Na2Se3 (Pnma), Cl_Se defect, site 4c at 0.25 0.25 0.84, in the growth that favours it most by r2SCAN with HSE06 band edges (remark: further charges may be stable) => E_form (EF at midgap) 0.99 eV
Tm6UO12 (R-3), O_i defect, in the growth that favours it most by r2SCAN with HSE06 band edges => E_form (EF at midgap) 1.85 eV
HgBeSe2 (I-42d), V_Hg defect, in the growth that favours it most by r2SCAN with HSE06 band edges => E_form (EF at midgap) 0.85 eV
IrSbTe (P2_13), H_i defect, in the growth that favours it most by r2SCAN with HSE06 band edges => E_form (EF at midgap) 1.15 eV
α-Mg3Bi2, N_Bi defect, in the growth that favours it most by r2SCAN+rVV10 with HSE06 band edges => E_form (EF at midgap) 1.60 eV
BaGa4O7 (Pmn21), interstitial O, in the growth that favours it most by r2SCAN with HSE06 band edges (remark: further charges may be stable) => E_form (EF at midgap) 2.58 eV
ordered Hg0.125Cd0.875Te (F-43m), H_i defect, in the growth that favours it most by r2SCAN+rVV10 with HSE06 band edges => E_form (EF at midgap) 1.71 eV
alpha-NdB3O6, Be_B defect, site 4e at 0 0.78 0.25, in the growth that favours it most by r2SCAN with HSE06 band edges (remark: further charges may be stable) => E_form (EF at midgap) -0.90 eV